Computed values

Cu3Au4Zn2 (C2/m) by r2SCAN => electrons per atom (filled shells, Cu 3d) 9.8, band centre from the Fermi level (filled shells, Cu 3d) -2.73 eV, electrons per atom (filled shells, Au 5d) 9.8, band centre from the Fermi level (filled shells, Au 5d) -5.12 eV, electrons per atom (filled shells, Zn 3d) 10, band centre from the Fermi level (filled shells, Zn 3d) -7.82 eV
Hf2TiPt9 (P4/mmm) by r2SCAN => unscreened plasma energy of free electrons 1.97 eV, least unscreened plasma energy over polarisations 1.74 eV, sunlight absorbed by an opaque piece 43 %, daylight through a 10 nm film 11 %, width of hyperbolic range 0.00 eV, mean interband ε2 from 800 to 2500 nm 20